Simulation summary

r2SCAN+rVV10 run on orthorhombic La4As2TeS [Imma] finished: principal EFG component V_zz at the Te site = 2.11 ×10²¹ V/m², (V_xx − V_yy)/V_zz at the Te site = 0.75, principal EFG component V_zz at the S site = 0.48 ×10²¹ V/m², (V_xx − V_yy)/V_zz at the S site = 0.56, magnitude of e²qQ/h at the S site = 0.810 MHz, S NQR frequency ν_NQR (highest line) = 0.425 MHz
LDA run on hexagonal KLiTe [P63/mmc] finished: directionally averaged hole effective mass (harmonic mean) = 0.518 m₀, G_Hill = 15.89 GPa, polycrystalline Young's modulus (Hill) = 38.61 GPa, elastic stiffness coefficient c11 = 55.15 GPa, elastic stiffness coefficient c12 = 14.71 GPa
HSE06 run on melt-quenched amorphous O0.6Sr0.2Ti0.2, substitutional germanium on the titanium site, mean of the individual site values (remark: this method missed its lab check; a learned potential made the glass) finished: vertical transition level (-2 → -1) relative to the valence band maximum = 1.48 eV, vertical defect level below E_c, charge state -2 to -1 = 3.33 eV
PBEsol+DMFT run on tetragonal Ta2FeCu [P4/mmm], same cell size and shape as Hf2FeCu finished: calculated energy band gap = 0.0 eV
r2SCAN+U run on CsUBr6 [R-3m] finished: atomic volume = 40 Å^3/atom
WC run on Ag4Cu, (001) film, about 9 Å thick ({111} on the underlying cubic axes), with Zn for the outermost Ag finished: work function = 4.2 eV
r2SCAN+rVV10 run on C13H20ClN3O2 [P-1] finished: hole effective mass m_h* at 2° from the b* axis = 36 m₀
r2SCAN run on La2ScPt4Sn3 [P-4m2] finished: N(E_F) including spin-orbit coupling = 0.70 per eV per atom
r2SCAN+rVV10 run on amorphous Al55Ca26P19 oxide (remark: a learned potential made the glass) finished: harmonic heat capacity at 500 K = 0.946 J g⁻¹ K⁻¹, harmonic heat capacity at 600 K = 0.995 J g⁻¹ K⁻¹
r2SCAN run on orthorhombic LaY2Pd2AgIn3 [Amm2] finished: unscreened plasma frequency = 3.26 eV, root-mean-square Fermi velocity = 4.08 ×10⁵ m/s, λ × ρ_0 = 21.7 ×10⁻¹⁶ Ω m², smallest principal plasma frequency = 2.40 eV, maximum plasma frequency = 4.45 eV, electrical resistivity times electron mean free path (ρ·λ) for transport along the best axis = 12.2 ×10⁻¹⁶ Ω m²
r2SCAN+U run on orthorhombic SrCu10O6 [Pnna] finished: heat of formation = -0.9 eV atom⁻¹
r2SCAN run on trigonal FrRbSO4 [P3m1] finished: valence-band separation E_v1 − E_v2 = 0.00 eV
HSE06+D3 run on monoclinic GaOCl (gallium oxychloride) [P21/m] (remark: doubtful: it relaxed to a cell whose proportions differ from the given one's by over 8%) finished: lowest q = 0 optical phonon frequency ν_opt (minus sign if imaginary) = 57.91 cm⁻¹
r2SCAN+U run on double perovskite NiMnIn2O6 finished: one-dimensional rms displacement of Ni atoms at 0 K = 0.037 Å, one-dimensional rms displacement of Mn atoms at 0 K = 0.034 Å, one-dimensional rms displacement of In atoms at 0 K = 0.034 Å, one-dimensional rms displacement of O atoms at 0 K = 0.054 Å
r2SCAN run on hexagonal Zr4ZnAlC2 [P-6m2] finished: principal EFG component V_zz at the Zn site = -11.5 ×10²¹ V/m², (V_xx − V_yy)/V_zz at the Zn site = 0.00, magnitude of e²qQ/h at the Zn site = 33.8 MHz, Zn NQR frequency ν_NQR (highest line) = 10.1 MHz, principal EFG component V_zz at the Al site = -5.29 ×10²¹ V/m², (V_xx − V_yy)/V_zz at the Al site = 0.00
r2SCAN with spin–orbit coupling run on orthorhombic ScNiSi3 [Cmmm] (remark: The undoped crystal's own electrons and holes change the coefficient by 10 μV/K or more up to 10²¹ per cm³ at 300 K, up to 10²¹ at 600 K and up to 10²¹ at 900 K, and the second set's often at heavier doping and lower temperature too. Those values hang on the overlap, and on giving electrons and holes the same relaxation time) finished: thermopower S (undoped, c direction, 900 K) = 8 μV K⁻¹